First-principles data

| Crystal | Symmetry | Case | Theory | Result |
|---|---|---|---|---|
| La8Au2Ga | C2/m | - | r2SCAN | C_abs/V of a small sphere in water (400–700 nm) 17 μm²/μm³; C_abs/V of a small sphere in water (700–1350 nm) 3.8 μm²/μm³ |
| P63/mmc TaS2(0001) on Pm-3m BaSnO3(110), fit 2 | - | - | r²SCAN+rVV10 | shortest film–substrate distance 1.60 angstrom; interface dipole potential 1.52 eV |
| KFeSeS | C2 | - | r²SCAN+rVV10 | selenium electric field gradient (V_zz) -11.5 ×10²¹ V/m²; η of the EFG at Se 0.53; sulfur electric field gradient (V_zz) -4.62 ×10²¹ V/m²; η of the EFG at S 0.23; size of the S NMR quadrupolar coupling C_Q 7.75 MHz; highest S NQR frequency 3.91 MHz |
| ZrCoPd₂ | P4₂/mmc | - | r2SCAN | volume per atom 15.6 Å³ per atom |
| Fe₂CrO₄ | P4₁ | - | r²SCAN+U | rigidity modulus 71.5 GPa; E 191 GPa; Poisson's ratio ν 0.34; D_calc 5.11 g/cc; B 196 GPa; universal elastic anisotropy index 0.09 |
| ZrTaAl | Imma | - | r2SCAN | reflectance at a wavelength of 450 nm 52 %; reflectance at a wavelength of 550 nm 54 %; reflectance at a wavelength of 633 nm 55 %; reflectance at a wavelength of 650 nm 56 % |
| ThNF | R3̄m | - | r2SCAN | CBM effective mass 1.30 m0 |
| MnPdAuZn | I4̄m2 | - | r2SCAN | unscreened plasma frequency 6.13 eV; r.m.s. Fermi speed 7.10 ×10⁵ m/s; figure of merit ρ_0λ 11.7 ×10⁻¹⁶ Ω m²; lowest free-carrier plasma energy 5.61 eV; max. plasma freq. 7.04 eV; product of bulk resistivity and mean free path (ρ_0λ) along the optimal axis 8.69 ×10⁻¹⁶ Ω m² |
| SrCaMgAsP | Cmc21 | - | r²SCAN+rVV10 and r²SCAN | electron polaron coupling constant α 0.931; polaron binding energy for electrons 29 meV; polaron effective mass m*_p (electron) 0.44 m0; hole polaron coupling constant (Froehlich alpha) 1.20; hole polaron stabilization energy 39 meV; m* (hole polaron) 0.82 m0 |
| Ba₆SbSe₂I₃ | C2/m | - | r²SCAN+rVV10 | volume per atom 40.5 Å³ per atom |
| VSb₃Te₈ | R3̄m | - | rev-vdW-DF2 | net spin moment 0.11 μB/atom |
| RhPdO₂ | R3̄m | (101̄0) surface, 4.4 Å thick film | r2SCAN | E_surf 1.45 J m⁻² |